{"formula": "Au3Mg", "sg": "I4/mmm", "xc": "r2SCAN", "net magnetic moment μ [μB per atom]": 0.00}
{"formula": "CoCuF6Rb", "sg": "Cc", "xc": "r2SCAN+U", "net magnetic moment μ [μB per atom]": 0.00}
{"formula": "AuBr2Cs3", "sg": "Immm", "xc": "r2SCAN+rVV10", "net magnetic moment μ [μB per atom]": 0.00}
{"formula": "MgSiO3", "sg": "C2221", "xc": "r2SCAN", "net magnetic moment μ [μB per atom]": 0.00}
{"formula": "Ba2HgPd", "sg": "Amm2", "xc": "PBE", "net magnetic moment μ [μB per atom]": 0.00}
{"formula": "NiO6Sc2Ti", "sg": "R3", "xc": "r2SCAN+U", "net magnetic moment μ [μB per atom]": 0.00}
{"formula": "AuCu3-type Sn3Th", "xc": "PBEsol", "net magnetic moment μ [μB per atom]": 0.00}
{"formula": "H2LiNi", "sg": "R-3m", "xc": "r2SCAN", "remark": "the magnetic order is undecided", "net magnetic moment μ [μB per atom]": 0.03}
{"formula": "Nd2SbTe3", "sg": "P4_2/nmc", "xc": "r2SCAN+rVV10", "remark": "4f moments left out", "net magnetic moment μ [μB per atom]": 0.00}
{"formula": "BF6Na3", "sg": "C2/m", "xc": "r2SCAN", "net magnetic moment μ [μB per atom]": 0.00}
{"formula": "monoclinic magnesium wolframate", "xc": "r2SCAN", "net magnetic moment μ [μB per atom]": 0.00}
{"formula": "NaTa4O6", "sg": "P4/mmm", "xc": "r2SCAN+rVV10", "net magnetic moment μ [μB per atom]": 0.00}
{"formula": "AuCs3Ge3Pb", "sg": "Pmm2", "xc": "r2SCAN+rVV10", "net magnetic moment μ [μB per atom]": 0.00}
{"formula": "BiCsO3", "sg": "R-3", "xc": "r2SCAN", "net magnetic moment μ [μB per atom]": 0.00}
{"formula": "AlF6LiRb2", "sg": "P6_3mc", "xc": "r2SCAN+rVV10", "net magnetic moment μ [μB per atom]": 0.00}
{"formula": "Mg2Ni3P", "sg": "R-3m", "xc": "PBE", "net magnetic moment μ [μB per atom]": 0.00}
{"formula": "Ca2SbTl5", "sg": "P4/mmm", "xc": "r2SCAN", "net magnetic moment μ [μB per atom]": 0.00}
{"formula": "Cs4Au3Br", "sg": "Im-3m", "xc": "PBE", "net magnetic moment μ [μB per atom]": 0.00}
{"formula": "witherite (barium carbonate)", "sg": "Pnma", "xc": "PBE", "net magnetic moment μ [μB per atom]": 0.00}
{"formula": "Ce2Rh3Si5", "sg": "Ibam", "xc": "r2SCAN", "net magnetic moment μ [μB per atom]": 0.00}
{"formula": "F3O3Pb2V", "sg": "Cm", "xc": "r2SCAN", "net magnetic moment μ [μB per atom]": 0.00}
{"formula": "Ag2Ca3NaO6", "sg": "Cm", "xc": "r2SCAN+rVV10", "net magnetic moment μ [μB per atom]": 0.00}
{"formula": "O3STi2", "sg": "C2", "xc": "r2SCAN", "net magnetic moment μ [μB per atom]": 0.00}
{"formula": "Na5P3Si", "sg": "C2/m", "xc": "r2SCAN", "net magnetic moment μ [μB per atom]": 0.00}
{"formula": "CoF6K2Ni", "sg": "Fm-3m", "xc": "PBE+U", "net magnetic moment μ [μB per atom]": 0.10}
{"formula": "B8Cl2Nb5", "sg": "P-3m1", "xc": "r2SCAN+rVV10", "net magnetic moment μ [μB per atom]": 0.00}
{"formula": "ZrPt2Zn", "sg": "Fm-3m", "xc": "r2SCAN", "net magnetic moment μ [μB per atom]": 0.00}
{"formula": "AgAsSe2", "sg": "C2/c", "xc": "r2SCAN", "net magnetic moment μ [μB per atom]": 0.00}
{"formula": "BaLi4S3", "sg": "I-42m", "xc": "r2SCAN", "net magnetic moment μ [μB per atom]": 0.00}
{"formula": "B2 rubidium bromide", "xc": "r2SCAN+rVV10", "net magnetic moment μ [μB per atom]": 0.00}
{"formula": "Mg4Sb2SrTe2", "sg": "R-3m", "xc": "optB86b-vdW", "net magnetic moment μ [μB per atom]": 0.00}
{"formula": "Al4NiSc2Si3", "sg": "P-3m1", "xc": "r2SCAN", "net magnetic moment μ [μB per atom]": 0.00}